DFT results

Q: What does r²SCAN+rVV10 give for Pnma TiB(001) on P63/mmc Ru(10-10)?
A: The work of separation is 5.40 J/m², the shortest distance across is 2.12 Å and the contact potential is -1.22 eV.